Simulation summary

Crystal  Symmetry  Case  experimental value  Method  Remark  Result
GdFeO3-type O3SmTi  -  temp. 600 K  -  r²SCAN+U  -  lattice thermal conductivity along the a axis 3.3 W/(m·K); lattice thermal conductivity along the b axis 3.3 W/(m·K); c-axis lattice thermal conductivity 3.3 W/(m·K)
KLiBeH4  P63  -  -  r2SCAN  the crystal is unstable  ΔE for H2 release 0.54 eV per molecule
β-AlGaO3/β-Ga0.5Al1.5O3 heterojunction, strained to β-AlGaO3 (−201)  -  -  -  a dielectric-dependent hybrid with spin–orbit coupling  this method failed a lab check: barrier for holes  ΔE_v (β-AlGaO3 relative to β-Ga0.5Al1.5O3) 0.203 eV
Ge11Si3  R3m, rhombohedral  -  -  r2SCAN  -  calculated bandgap 0.66 eV
K2HgBr4 (potassium tetrabromomercurate(II))  Pbam, orthorhombic  -  -  r²SCAN+rVV10  -  Hg–Br nearest-neighbor distance 2.60 Å; K–Br nearest-neighbor distance 3.27 Å
Ru3Al2B2  Cmmm  (010) surface, ending in B over Ru  -  r2SCAN  -  vacuum work function 5.12 eV
Sc2Fe2CSn2  C2/m  (010) surface, 8.4 Å film  -  vdW-DF  doubtful: it includes the strain energy of another functional's geometry  surface energy 1.36 J m⁻²
Ba2VSe4  P21/m  -  -  r²SCAN+rVV10  -  average phonon frequency 130 cm-1; Θ_D from the first moment of the phonon DOS 249 K; width of the widest forbidden frequency range between phonon bands 90 cm-1; phonon zero-point energy E_ZP 24.2 meV/atom; specific heat at constant volume at 298 K 0.260 J/g·K
Ni3P4PdTi2Zr  Pm, monoclinic  -  -  r2SCAN  -  volume per atom 14.2 A^3/atom
Tutton's salt Cs2Mn(SO4)2·6H2O  -  -  refractive index = 1.5066 (Tutton salt, single crystal, at 434 nm, middle principal value, 298 K, prism method)  r²SCAN+U shifted to the HSE06 gap  -  index of refraction at 589 nm along a principal axis tilted 31° from a 1.52; n (E ∥ b, λ = 589 nm) 1.53; refractive index at 14° from [001] at a wavelength of 589 nm 1.53
thortveitite (scandium pyrosilicate)  -  electron transport  -  PBEsol on HSE06 bands  -  phonon cutoff energy 152 meV
ordered Sr1.5Ca0.5Zn  P4mm, tetragonal  -  -  r2SCAN  metallic, and in good metals electrons carry most of the heat  electronic thermal conductivity from the Wiedemann–Franz law at room temperature 27 W/(m·K); Pugh's ratio B/G 1.46; longitudinal sound velocity v_L 3.46 km/s; shear wave velocity 2.07 km/s; v_m 2.29 km/s; Debye characteristic temperature 207 K; theoretical minimum κ_L 0.39 W/(m·K)